DFT results

With r2SCAN, we obtain for SrAl2Cm2O7 in I4/mmm an electron density of states mass of 1.4 m_e, an effective density of conduction states at 300 K of 4.3e+19 per cm³, a distance to the next conduction band of its spin of 0.34 eV, a hole mass of 2.7 m_e, a hole density of states mass of 7.0 m_e and an effective density of valence states at 300 K of 4.7e+20 per cm³.